compound	space group	theory	result
cubic CaF6Mo	Fm-3m, no. 225	SCAN	N(E) within ~0.2 eV of EF 0.940 states/eV per atom; spin polarisation of the electronic states near the Fermi level 100 %; largest single-site spin moment (m_max) 1.741 Bohr magnetons
hexagonal AgLuSn	P6_3mc, no. 186	DFT (r2SCAN)	bulk modulus B 81 GPa
tetragonal AgCu2SbSe4	I-42m, no. 121	DFT (r2SCAN)	silver phonon band centre 73 cm^-1; copper phonon band centre 114 cm^-1; antimony phonon band centre 136 cm^-1; selenium phonon band centre 141 cm^-1
rhombohedral La2MgNi16	R3m, no. 160	DFT (r2SCAN)	elastic shear modulus 69.0 GPa; elastic modulus 180 GPa; Poisson ratio 0.30; volumetric mass density 8.36 g/cm3; bulk modulus (K) 150 GPa; Ranganathan–Ostoja-Starzewski anisotropy index 0.15
orthorhombic AuBaS2SeY	Cmcm, no. 63	r²SCAN+rVV10	electron mass parallel to the a-axis 0.48 m_e; electron effective mass along c 1.5 m_e; me* along b 2.9 m_e
NaSi17	Fd-3m	DFT (r2SCAN)	C_abs/V of a small sphere in water (400–700 nm) 2.6 μm²/μm³; C_abs/V of a small sphere in water (700–1350 nm) 3.1 μm²/μm³
BaBS3	P1	r²SCAN+rVV10	Pugh ratio (K/G) 1.96; speed of sound (longitudinal) 3.27 km/s; sound velocity vT (shear mode) 1.80 km/s; average sound velocity 2.01 km/s; θD 204 K; minimum lattice thermal conductivity 0.45 W/(m K)
Ti3Ni2Cu2Al	Pmm2	PET-OMat-S (machine-learned potential)	ΔHf -0.29 eV atom⁻¹